Simulation summary

Q: What does r²SCAN give for In2GaAl2N5 (R3m) (+2% uniaxial strain along [1-100], other dimensions held)?
A: The total energy per atom referenced to zero strain is 4.634 meV atom⁻¹ and the longitudinal stress in uniaxial tension (+) or compression (−) is 5.812 GPa.

Task: estimate the PET-OMat-S (machine-learned potential) result for PbCuAsO4 (P-1, #2) ((001)-plane biaxial strain: -0.75%).
Answer: total energy per atom referenced to zero strain 0.415 meV atom⁻¹ and mean in-plane stress (negative in compression) -0.532 GPa